First-principles data

r²SCAN run on Er2Ni2Sn (P4/mbm, tetragonal) finished: unit cell volume = 189.9 Å³, number of atoms in the cell = 10, volume per atom = 18.99 Å³
SevenNet-0 (machine-learned potential) run on AlCoCuMn (F-43m, cubic) finished: cell volume V (16 atoms) = 192.4 Å³, volume per atom = 12.02 Å³
r²SCAN+rVV10 run on B8F32GdMg3 (P-1, triclinic) finished: cell volume = 498.1 Å³, number of formula units Z = 1
r²SCAN+rVV10 run on Cs2Pt3Po4 (Fmmm) finished: conventional cell volume = 1252 Å³, number of atoms in the cell = 36
LDA run on LiPt2 (Fd-3m, cubic) finished: cell volume (24 atoms) = 387.8 Å³, volume per atom = 16.16 Å³
PET-OMAD-S (machine-learned potential) run on Hg3CdS4 (P-43m) finished: cell volume = 201.3 Å³, number of atoms in the cell = 8
HSE06 run on Hf3Pb (Pm-3m, cubic) finished: conventional cell volume (4 atoms) = 89.38 Å³
MACE-MPA-0 (machine-learned potential) run on NbZrSn2O8 (P-4m2) finished: unit cell volume = 143.4 Å³, number of formula units Z = 1, volume per atom = 11.95 Å³
r²SCAN run on B3MnNb (Cmcm, orthorhombic) finished: unit-cell volume (Z = 4) = 179.6 Å³
PBE run on Al2B3N3P2 (Cm, monoclinic) finished: volume of the conventional unit cell = 204.2 Å³, number of formula units Z = 2, volume per atom = 10.21 Å³
PET-OMAD-S (machine-learned potential) run on layered antiperovskite I2Na4O finished: unit-cell volume = 341.2 Å³, number of atoms in the cell = 14
r²SCAN+D3(BJ) run on CdMgSe3Zn (Imm2, orthorhombic) finished: volume of the unit cell (Z = 2) = 305.3 Å³